DFT results

| formula | space group | functional | result |
|---|---|---|---|
| Th$_3$B$_2$N$_3$ | No. 65 | r2SCAN+rVV10 | volume of the unit cell (16 atoms) 230.2 Å³ |
| ordered W$_{0.5}$Mo$_{0.5}$S$_{1.5}$Se$_{0.5}$ | No. 156 | GFN1-xTB (tight binding) | unit cell volume 106.4 Å³; number of atoms in the cell 6 |
| In2GaAlSbAs2P | Cm, No. 8 | rMS-RPBEl | unit-cell volume 432.0 Å³; number of formula units Z 2 |
| ZrSe$_2$ | No. 14 | GFN1-xTB (tight binding) | conventional cell volume (12 atoms) 279.5 Å³; volume per atom 23.29 Å³ |
| CsTaO3 | Cmmm | HSE06 hybrid DFT | unit cell volume 295.8 Å³; number of formula units Z 4 |
| AlNa$_3$F$_6$ | No. 14 | r2SCANh | volume of the unit cell 228.8 Å³; number of atoms in the cell 20; volume per atom 11.44 Å³ |
| ordered Mo$_{0.5}$W$_{0.5}$IrCo$_2$ | No. 38 | MACE-MPA-0 (machine-learned potential) | unit-cell volume (16 atoms) 204.1 Å³ |
| SnInAg$_{10}$ | No. 12 | r2SCAN meta-GGA | unit cell volume (Z = 2) 435.4 Å³ |
| In$_3$PtPd$_2$La$_3$ | No. 189 | r2SCAN meta-GGA | volume of the conventional unit cell (9 atoms) 217.4 Å³ |
| ZnMg$_2$SSe$_2$ | No. 44 | TPSSh | cell volume V 288.2 Å³; number of atoms in the cell 12; volume per atom 24.01 Å³ |
| ordered Ba$_{0.5}$Sr$_{0.5}$TiO$_3$ | No. 99 | WC | unit cell volume (10 atoms) 123.0 Å³; volume per atom 12.30 Å³ |
| α-cristobalite SiO$_2$ | - | DFT-LDA | unit cell volume (12 atoms) 143.4 Å³; volume per atom 11.95 Å³ |
| Bi$_2$Hf | No. 62 | DFT (PBEsol) | volume of the unit cell 309.5 Å³; number of formula units Z 4; volume per atom 25.79 Å³ |
| L12 Pd$_3$Cr | No. 221 | DFT-LDA | unit cell volume (4 atoms) 54.98 Å³ |
| Ga$_{15}$Cu$_{32}$Sc$_{16}$Si | No. 229 | r2SCAN meta-GGA | cell volume 1837 Å³; number of atoms in the cell 128 |
| HgZnSTe | No. 123 | DFT (PBEsol) | volume of the unit cell 88.35 Å³; number of formula units Z 1; volume per atom 22.09 Å³ |
| AlGaSbAs | No. 160 | r2SCAN+rVV10 | cell volume (hexagonal axes) 309.7 Å³; number of formula units Z 3 |
| KN$_3$ | No. 166 | HSE06 hybrid DFT | volume of the conventional unit cell (hexagonal axes, Z = 3) 250.9 Å³ |
| W$_4$ON$_5$ | No. 8 | HSE06 hybrid DFT | cell volume 219.2 Å³; number of atoms in the cell 20 |
| InAlAsBi | No. 25 | DFT (PBE) | cell volume V (Z = 1) 124.5 Å³; volume per atom 31.12 Å³ |
| Zr$_2$HfY | No. 123 | HSE06 hybrid DFT | volume of the unit cell (Z = 1) 100.0 Å³ |
| FeLuSi | No. 129 | r2SCAN+rVV10 | volume of the conventional unit cell (Z = 2) 98.25 Å³; volume per atom 16.37 Å³ |
| θ-TaN | P-6m2 | r2SCAN meta-GGA | conventional cell volume (Z = 1) 21.54 Å³ |
| La$_2$Se$_3$ | No. 164 | PET-OMAD-S (machine-learned potential) | cell volume V 146.9 Å³; number of formula units Z 1; volume per atom 29.38 Å³ |